Q: What does r2SCAN+rVV10 give for amorphous SiC₂.₄₄₈ (2.052 g/cc) (remark: a learned potential made the glass)?
A: The E-modulus is 147.644 GPa, the average number of nearest neighbors per atom is 3.280, the avg. bond length is 1.750 angstrom, the formation energy is 0.574 eV/atom and the P is -4.284 GPa.

Q: What does r2SCAN+rVV10 give for amorphous SiC:H (12 at.% Si, 38 at.% C and 50 at.% H, 2.113 g/cc) (remark: a learned potential made the glass)?
A: The E-modulus is 145 GPa, the avg. bond length is 1.732 angstrom, the formation energy is 0.0676 eV/atom and the P is 13 GPa.